Computed values

According to r2SCAN+rVV10, 1L arsenene/Sb(0001) has an unrelaxed interfacial cleavage energy of 0.248 J/m2, a height of the monolayer above the substrate surface of 3.341 Å, a WF of the contact of 4.178 eV and a VL shift on addition of the two-dimensional layer of -0.029 eV. At the r2SCAN+rVV10 shifted to the HSE06 gap level, C11H18N4O5SZn (P-1) shows a long-wavelength limit of the optical refractive index n_∞ of 1.66, an optical dielectric constant of 2.74, an index of refraction n for 589 nm light of 1.68, an optical anisotropy Δn in the long-wavelength limit of 0.158, a birefringence at 589 nm of 0.173 and a constringence of 42. According to r²SCAN, Co2NiPtN (P4/mmm) has an absorptive part of the interband relative permittivity at 0.5 eV of 58, an absorptive part of the interband relative permittivity at 0.75 eV of 46, an absorptive part of the interband relative permittivity at 1 eV of 33, an absorptive part of the interband relative permittivity at 1.25 eV of 31, an absorptive part of the interband relative permittivity at 1.5 eV of 32 and an absorptive part of the interband relative permittivity at 2 eV of 24. According to r2SCAN+rVV10, Ca₄C₃S (#160) has a ΔE_f of -0.7 eV atom⁻¹.